DFT results

At the r2SCAN+rVV10 level, lead zirconium sulfide (Pb$_{2}$Zr$_{3}$S$_{8}$) (space group C2/m, #12) shows a ⟨V$_{Bader}$⟩(Pb) of 25.7 Å3, a ⟨V$_{Bader}$⟩(Zr) of 12.5 Å3 and a ⟨V$_{Bader}$⟩(S) of 29.8 Å3.
At the r2SCAN+rVV10 level, C12H12FN5O3 (space group P-1) shows a ⟨V$_{Bader}$⟩(C) of 8.8 Å3, a ⟨V$_{Bader}$⟩(H) of 4.0 Å3, a ⟨V$_{Bader}$⟩(O) of 17.2 Å3, a ⟨V$_{Bader}$⟩(N) of 15.1 Å3 and a ⟨V$_{Bader}$⟩(F) of 14.8 Å3.
According to r2SCAN+rVV10, strontium zinc antimonide (SrZnSb$_{2}$) (space group P4/nmm, #129) has a ⟨V$_{Bader}$⟩(Sr) of 20.1 Å3, a ⟨V$_{Bader}$⟩(Zn) of 16.8 Å3 and a ⟨V$_{Bader}$⟩(Sb) of 36.5 Å3.
According to r2SCAN meta-GGA, FeSiB (space group C2/m) has a ⟨V$_{Bader}$⟩(Fe) of 10.2 Å3, a ⟨V$_{Bader}$⟩(Si) of 10.8 Å3 and a ⟨V$_{Bader}$⟩(B) of 9.0 Å3.
According to r2SCAN meta-GGA, tin phosphide (SnP$_{4}$) (space group P2$_{1}$/c, #14) has a ⟨V$_{Bader}$⟩(Sn) of 24.5 Å3 and a ⟨V$_{Bader}$⟩(P) of 21.8 Å3.
At the r2SCAN+rVV10 level, InAsS4 (space group I-4) shows a ⟨V$_{Bader}$⟩(In) of 18.7 Å3, a ⟨V$_{Bader}$⟩(As) of 14.1 Å3 and a ⟨V$_{Bader}$⟩(S) of 29.7 Å3.
At the r2SCAN+rVV10 level, rubidium lead bromide (Rb$_{2}$Pb$_{3}$Br$_{8}$) (space group C2/m, #12) shows a ⟨V$_{Bader}$⟩(Rb) of 29.0 Å3, a ⟨V$_{Bader}$⟩(Pb) of 25.5 Å3 and a ⟨V$_{Bader}$⟩(Br) of 43.1 Å3.
According to r2SCAN meta-GGA, lanthanum titanium nitride (La$_{3}$Ti$_{2}$N$_{6}$) (space group I4/mmm, #139) has a ⟨V$_{Bader}$⟩(La) of 18.9 Å3, a ⟨V$_{Bader}$⟩(Ti) of 8.0 Å3 and a ⟨V$_{Bader}$⟩(N) of 14.6 Å3.
At the r2SCAN meta-GGA level, AuSc$_{4}$SiC$_{2}$ (space group P$\bar{6}$m2, #187) shows a ⟨V$_{Bader}$⟩(Sc) of 10.3 Å3, a ⟨V$_{Bader}$⟩(Au) of 27.4 Å3, a ⟨V$_{Bader}$⟩(Si) of 27.9 Å3 and a ⟨V$_{Bader}$⟩(C) of 17.7 Å3.
According to r2SCAN meta-GGA, Pd7Pt5 (space group C2/m) has a ⟨V$_{Bader}$⟩(Pd) of 14.3 Å3 and a ⟨V$_{Bader}$⟩(Pt) of 16.4 Å3.
At the r2SCAN meta-GGA level, Au6ZnGa2 (space group C2/m) shows a ⟨V$_{Bader}$⟩(Au) of 20.3 Å3, a ⟨V$_{Bader}$⟩(Zn) of 11.7 Å3 and a ⟨V$_{Bader}$⟩(Ga) of 13.2 Å3.
At the r2SCAN meta-GGA level, tantalum indium carbide (Ta$_{3}$InC$_{2}$) (space group P6$_{3}$/mmc, #194) shows a ⟨V$_{Bader}$⟩(Ta) of 13.4 Å3, a ⟨V$_{Bader}$⟩(In) of 21.3 Å3 and a ⟨V$_{Bader}$⟩(C) of 11.2 Å3.
At the r2SCAN meta-GGA level, barium yttrium niobate (Ba$_{2}$YNbO$_{6}$) (space group Pn$\bar{3}$, #201) shows a ⟨V$_{Bader}$⟩(Ba) of 23.1 Å3, a ⟨V$_{Bader}$⟩(Y) of 11.8 Å3, a ⟨V$_{Bader}$⟩(Nb) of 8.7 Å3 and a ⟨V$_{Bader}$⟩(O) of 14.1 Å3.
At the r2SCAN meta-GGA level, MoRhIr6 (space group P-6m2) shows a ⟨V$_{Bader}$⟩(Mo) of 11.6 Å3, a ⟨V$_{Bader}$⟩(Rh) of 12.8 Å3 and a ⟨V$_{Bader}$⟩(Ir) of 15.0 Å3.
According to r2SCAN+rVV10, C$_{10}$H$_{12}$N$_{6}$O$_{2}$ (space group P2$_{1}$/c, #14) has a ⟨V$_{Bader}$⟩(C) of 9.2 Å3, a ⟨V$_{Bader}$⟩(H) of 4.4 Å3, a ⟨V$_{Bader}$⟩(O) of 20.3 Å3 and a ⟨V$_{Bader}$⟩(N) of 13.3 Å3.
At the r2SCAN+rVV10 level, Bi2CuInSe5 (space group Cmc21) shows a ⟨V$_{Bader}$⟩(Bi) of 25.2 Å3, a ⟨V$_{Bader}$⟩(Cu) of 14.2 Å3, a ⟨V$_{Bader}$⟩(In) of 17.7 Å3 and a ⟨V$_{Bader}$⟩(Se) of 29.1 Å3.